Calculated properties

At the r2SCAN level, Mo1 Nb2 Ta1 (F4̄3m) shows a hull distance of 35 meV atom⁻¹, an E_coh per atom of 6.68 eV per atom, a DOS at the Fermi level of 1.07 per eV per atom, a bare electronic specific heat coefficient γ of 10.12 mJ/(mol K²), a ρ of 11.12 g/cm^3 and a ΔHf (incl. SOC) of -0.069 eV per atom.

At the r²SCAN+rVV10 level, amorphous C₆₇H₃₃ (at.%, mass density 2.518 g cm⁻³) (remark: a learned potential made the glass; the glass is under strong stress) shows a vibrational entropy at 300 K of 0.417 k_B per atom and a zero-point energy of 226 meV atom⁻¹.

According to PBEsol+DMFT, Ba2 S4 V1 (I4/mmm) has an electronic specific-heat coefficient γ of 24.885 mJ/(mol K²).

According to r²SCAN+U, Ba4 Cr1 Nb3 O12 (Im3̄m) has a hull distance of 16 meV atom⁻¹, a DOS at the Fermi level of 0.19 per eV per atom, a bare electronic specific heat coefficient γ of 9.0 mJ/(mol K²) and a ρ of 6.60 g/cm^3.

At the PET-MAD, harmonic, on a structure that the potential relaxed and DFT didn't level, Lu2PtO5 (P3m1) shows an upper-to-lower edge frequency ratio of the lowest phonon band gap (machine-learning potential, 1 if no gap) of 1.02, a ZPE (MLIP) of 63.4 meV atom⁻¹ and a vibrational entropy at 298 K by a learned potential of 169.6 J/(mol K).

According to r2SCAN, ordered Sr₀.₅Ca₀.₅N₂ (C2) has an entropy of lattice vibrations at 100 K of 17.4 J/(mol K), an entropy of lattice vibrations at 200 K of 46.2 J/(mol K), an entropy of lattice vibrations at 298 K of 68.4 J/(mol K), an entropy of lattice vibrations at 600 K of 113.1 J/(mol K) and an entropy of lattice vibrations at 1000 K of 149.1 J/(mol K).

According to r2SCAN, Cu6 Sn1 Zn6 (Immm) has a hull distance of 77 meV atom⁻¹, an E_coh per atom of 2.75 eV per atom, a DOS at the Fermi level of 0.22 per eV per atom, a bare electronic specific heat coefficient γ of 6.8 mJ/(mol K²), a ρ of 8.26 g/cm^3 and a ΔHf (incl. SOC) of -0.024 eV per atom.

At the r2SCAN level, C1 Co2 Fe1 In1 (P4/mmm) shows a hull distance of 222 meV atom⁻¹, an E_coh per atom of 4.70 eV per atom, a DOS at the Fermi level of 0.58 per eV per atom, a bare electronic specific heat coefficient γ of 6.90 mJ/(mol K²) and a ρ of 8.71 g/cm^3.